First-principles data

Formula  Space group  Method  Spin-only saturation magnetization μ₀M_s [T]
orthorhombic MnRu4Al3  No. 47  r2SCAN with spin–orbit coupling  0.30
La2CoPt3As4  P-4m2  r2SCAN with spin–orbit coupling  0.09
orthorhombic CrAsTe  No. 29  r2SCAN with spin–orbit coupling  0.53
orthorhombic BaCuCrS3  No. 63  r2SCAN with spin–orbit coupling  0.29
monoclinic AgPd2F6  No. 12  r2SCAN with spin–orbit coupling  0.08
monoclinic Fe2Co3Ir4  No. 12  r2SCAN with spin–orbit coupling  1.27
tetragonal CaCoNiAs2  No. 119  r2SCAN with spin–orbit coupling  0.24
ScHfCoSi2  C2/m  r2SCAN with spin–orbit coupling  0.08
orthorhombic Co5RhPt6  No. 71  r2SCAN with spin–orbit coupling  0.97
orthorhombic Fe6Ni5Ga  No. 71  r2SCAN with spin–orbit coupling  1.70
hexagonal Y2NiRh3  No. 194  r2SCAN with spin–orbit coupling  0.10
trigonal Al2VF9  No. 164  r2SCAN with spin–orbit coupling  0.15